TiFeNiIr [Pmmm] / DFT (r2SCAN) / titanium 3d density of states at the Fermi energy per eV per titanium atom 0.41 / iron 3d density of states at the Fermi energy per eV per iron atom 0.83 / nickel 3d density of states at the Fermi energy per eV per nickel atom 0.37 / iridium 5d density of states at the Fermi energy per eV per iridium atom 0.31
GaAlPBi [Pmm2] / PET-OMAD-S (machine-learned potential) / arithmetic mean of the Voigt and Reuss shear moduli 23.81 GPa / Hill-averaged Young's modulus 62.63 GPa / Voigt-Reuss-Hill Poisson ratio ν_VRH 0.315 / polycrystalline longitudinal sound velocity 4.006 km/s / polycrystalline shear wave velocity 2.081 km/s / elastic Debye temperature θD 235.8 K
YCoRh2C [P4/mmm] / DFT (r2SCAN) / per-atom electron population of the occupied C(2p) states 3.3 / C 2p-band center vs. EF (occupied states) -5.72 eV
KTlO2(11-20) [R-3m], 3.4 Å film / DFT (LDA) (remark: doubtful: it includes the strain energy of another functional's geometry) / surface energy γ 0.65 J m⁻²
RhNi7 [Fm-3m] / hybrid DFT (HSE06) (remark: doubtful: it includes the strain energy of another functional's geometry) / formation energy per atom -0.11 eV per atom
Ti3NbRu4 [Pmmm] / DFT (r2SCAN) / electronic density of states at the Fermi level N(EF) 0.32 per eV per atom
SrZn2As2 [P-3m1] / r²SCAN, harmonic / lowest zone-center optical phonon frequency from r2SCAN (imaginary modes shown as negative) 66 cm-1 / r2SCAN wavenumber of the highest optical mode at Γ excluding the non-analytical term 194 cm-1 / lowest cell-doubling phonon frequency (r2SCAN, negative if imaginary) 37 cm-1 / largest imaginary phonon frequency (r2SCAN, given as negative, 0 if none) 0 cm-1 / maximum phonon energy ħω_max (r²SCAN) 228 cm-1 / mean phonon wavenumber at the r²SCAN level 138 cm-1
Zr4Rh3Pt [Pm] / DFT (r2SCAN) / per-atom electron population of the occupied Zr(4d) states 2.9 / Zr 4d-band center vs. EF (occupied states) -2.67 eV / per-atom electron population of the occupied Rh(4d) states 8.3 / Rh 4d-band center vs. EF (occupied states) -2.99 eV / per-atom electron population of the occupied Pt(5d) states 8.9 / Pt 5d-band center vs. EF (occupied states) -4.27 eV
MnFe5 [Cmmm] / DFT (r2SCAN) / maximum local moment m_max 3.45 Bohr magnetons / saturation magnetic polarisation Js 2.68 T / magnitude of the spin polarization at the Fermi level 67 % / energy change from FM to the most stable non-FM ordering 25 meV per magnetic atom
Zr3IrNi2Zn3(10-10) [P-62m], 6.1 Å film / DFT (LDA) / DOS near EF (about ±0.2 eV) 1.064 states/eV per atom
Co2CuIn [P4/mmm] / MACE-MPA-0 (machine-learned potential) (remark: doubtful: it relaxed to a cell whose proportions differ from the given one's by over 8%) / bulk elastic modulus 133 GPa
cubic Pd13Te3 (110)/rhombohedral KPrS2 (10-14) stack / r²SCAN+rVV10 / shortest nearest-neighbour distance across the interface 2.39 angstrom / interface dipole (ID) 1.62 eV
Sc6S5 [C2/m] / DFT (r2SCAN) / electron–phonon coupling constant λ 0.36 / Σλ_ν/λ for the three lowest phonon branches (ν = 1–3) 16 % / critical temperature for superconductivity 0.15 K / anisotropic superconducting transition temperature 0.21 K / McMillan Tc 0.17 K / superconducting transition temperature from the Allen–Dynes formula 0.17 K
Sc5Se6 [C2/m] / DFT (r2SCAN) / lightness in the CIE L*a*b* color space 43 / CIELAB a* -5 / CIELAB b* (+ yellow, − blue) -17 / C* (CIELAB color) 18
SrY7 [Fm-3m] / DFT (r2SCAN) / largest on-site spin moment (sphere-integrated) 0.63 Bohr magnetons
Ni8Pt3Ga [Cm] / DFT (r2SCAN) / electric field gradient Vzz at Ga 4.32 ×10²¹ V/m² / Ga-site field-gradient asymmetry parameter 0.53 / Ga quadrupolar coupling constant CQ (absolute value) 17.9 MHz / maximum gallium nuclear quadrupole resonance (NQR) frequency 9.35 MHz
CaRhBi2 [P4/nmm] / r²SCAN+rVV10 (remark: metallic, and in good metals electrons carry most of the heat) / B/G ratio 2.02 / longitudinal acoustic velocity 3.11 km/s / transverse wave speed cT 1.70 km/s / average sound velocity 1.89 km/s / T_Debye 192 K / theoretical minimum κL 0.42 W m⁻¹ K⁻¹
K2DyTmS4 [P2/m] / r²SCAN+rVV10 / electron effective mass mn* (density of states) 1.2 m_e / NC (300 K) 3.2e+19 per cm³ / energy separation to the next conduction band 0.01 eV / effective mass of holes 0.85 m_e / density-of-states mass md* for holes 1.6 m_e / valence-band effective DOS at 300 K 5.3e+19 per cm³
BaIn2Ge2 [P-3m1] / DFT (r2SCAN) / modulus of rigidity (G) 27.4 GPa / E 68.7 GPa / transverse contraction ratio 0.25 / ρ_calc 5.97 g cm⁻³ / hydrostatic bulk modulus 46.2 GPa / elastic anisotropy (universal index) 0.53
Cs2TlCaCl5 [P4/mmm] / r²SCAN with spin–orbit coupling / spin-orbit-induced spin splitting in the valence band 0.00 meV / linear spin-splitting coefficient for holes 0.00 eV Å / conduction-electron spin splitting 0.00 meV / CB spin-splitting coefficient α 0.00 eV Å
LaVF7 [P-1] / r²SCAN+U+rVV10 / volume 11.7 Å³ per atom
In2RuO6 [I-42m] / DFT (r2SCAN) / maximum local moment m_max 0.73 Bohr magnetons / saturation magnetic polarisation Js 0.00 T / magnitude of the spin polarization at the Fermi level 0.00 % / energy change from FM to the most stable non-FM ordering -26 meV per magnetic atom
SrAgVO4 [P2_1/m] / DFT (r2SCAN) / electric field gradient Vzz at V -3.92 ×10²¹ V/m² / V-site field-gradient asymmetry parameter 0.52 / V quadrupolar coupling constant CQ (absolute value) 4.93 MHz / maximum vanadium nuclear quadrupole resonance (NQR) frequency 1.03 MHz
Ni2PdGa [P4/mmm] / DFT (r2SCAN) / real part of the dielectric constant at a wavelength of 633 nm -14 / Im(ε) at 633 nm 28